compound & symmetry & method & remark & result \\
\hline
uranium oxide selenide (UOSe) & P4/nmm & MS0 & - & magnetic moment 2.00 μB/formula unit \\
SrPbRu$_{2}$O$_{6}$ & I$\bar{4}$2m & LDA & another spin order may be lower & net magnetic moment 2.42 μB per formula unit \\